Crystal  Functional  Remark  Result
R-3m Sr3P2O8(01-12) on P21/m HfS3(001)  r2SCAN+rVV10  -  work of separation 0.37 J/m²; shortest distance across 3.07 Å; interface dipole -0.16 eV
hexagonal Ti3Se4 (10-10)/α-Li3N (10-10)  r2SCAN+rVV10  this method failed a lab check: work of separation  work of separation 1.88 J/m²
cubic CdF2 (110)/tetragonal BaMoO4 (001)  r2SCAN+rVV10  -  work of separation 0.71 J/m²; shortest distance across 2.21 Å; interface dipole -0.67 eV
Pt3Sn(111) on SrMoO4(001) (scheelite structure)  r2SCAN+rVV10  this method failed a lab check: a work of adhesion's change between two substrates  work of separation 0.65 J/m²; work of adhesion (at most twice the metal's surface energy) 0.65 J/m²; contact angle 128 degrees
P-31m Ta2N(10-10) on F-43m BeSe(110)  r2SCAN+rVV10  this method failed a lab check: work of separation  work of separation 1.60 J/m²
I4/mmm SnF4(001) on P4/nmm LaOF(001)  r2SCAN+rVV10  -  work of separation 0.839 J/m²; shortest distance across 2.72 Å; interface dipole 0.184 eV
Cu3Au(111) on TeO2(100) (paratellurite structure)  r2SCAN+rVV10  this method failed a lab check: a work of adhesion's change between two substrates  work of separation 0.53 J/m²; work of adhesion (at most twice the metal's surface energy) 0.53 J/m²; contact angle 132 degrees
trigonal MgAl2C2 (0001)/rhombohedral Sb2Te3 (0001)  r2SCAN+rVV10  -  work of separation 0.468 J/m²; shortest distance across 2.90 Å
cubic FeCo (110)/orthorhombic NiSi (001)  r2SCAN+rVV10  -  work of separation 3.72 J/m²; shortest distance across 2.28 Å; contact potential 0.41 eV
Fm-3m AcH2(111) on Pnma GeS(001)  r2SCAN+rVV10  this method failed a lab check: work of separation  work of separation 1.06 J/m²
orthorhombic Mo2C (010)/hexagonal WC (11-20)  r2SCAN+rVV10  -  work of separation 5.65 J/m²; shortest distance across 2.05 Å; contact potential -0.402 eV
monoclinic NbSe3 (001)/cubic BaSnO3 (110)  r2SCAN+rVV10  this method failed a lab check: work of separation  work of separation 0.934 J/m²
Pbca PdSe2(001) on Fd-3m Ge(110), fit 3  r2SCAN+rVV10  -  work of separation 0.915 J/m²; shortest distance across 2.40 Å; interface dipole 0.0726 eV
tetragonal Sn (100)/tetragonal KInTe2 (100)  r2SCAN+rVV10  this method failed a lab check: work of separation  work of separation 0.311 J/m²
orthorhombic InI (001)/rhombohedral Al2O3 (01-12)  r2SCAN+rVV10  -  work of separation 0.542 J/m²; shortest distance across 2.37 Å; interface dipole 0.0159 eV
orthorhombic W2C (010)/orthorhombic SnS (100)  r2SCAN+rVV10  this method failed a lab check: work of separation  work of separation 1.86 J/m²
TiN(001) on In2O3(01−12) (corundum structure)  r2SCAN+rVV10  this method failed a lab check: a work of adhesion's change between two substrates  work of separation 1.88 J/m²; work of adhesion (at most twice the metal's surface energy) 1.88 J/m²; contact angle 87 degrees
hexagonal Pd2Ge (10-10)/cubic BP (110)  r2SCAN+rVV10  this method failed a lab check: work of separation  work of separation 2.05 J/m²
P63/mcm Ta5N6(0001) on P63/mmc Ta2GaC(0001)  r2SCAN+rVV10  -  work of separation 3.07 J/m²; shortest distance across 2.97 Å; contact potential -1.17 eV
hexagonal NiAs (10-10)/orthorhombic BiVO4 (010)  r2SCAN+rVV10  this method failed a lab check: work of separation  work of separation 0.348 J/m²
cubic NaCl (110)/hexagonal InGaO3 (11-20), lattice match 2  r2SCAN+rVV10  -  work of separation 0.815 J/m²; shortest distance across 2.23 Å; interface dipole -0.522 eV
rock-salt HoN (100)/trigonal ZrSe2 (0001)  r2SCAN+rVV10  -  work of separation 0.81 J/m²; shortest distance across 3.01 Å; interface dipole -1.93 eV
CuZn(110) on Ta-ended Ta2N(0001) (ε-Fe2N structure)  r2SCAN+rVV10  -  work of separation 4.25 J/m²; work of adhesion (at most twice the metal's surface energy) 3.23 J/m²; contact angle 0 degrees; spacing 2.14 Å
L12 ScRh3 (100)/marcasite-type NiSb2 (010)  r2SCAN+rVV10  -  work of separation 3.20 J/m²; shortest distance across 2.52 Å; contact potential 0.22 eV